r²SCAN gives CuAu-ordered copper indium sulfide a band centre from the valence band top (filled shells, S 3p) of -4.09 eV.

GGA-PBEsol predicts that Cr5Rh (space group P4/mmm, no. 123) (remark: doubtful) has a net magnetic moment of 0.29 μB/atom.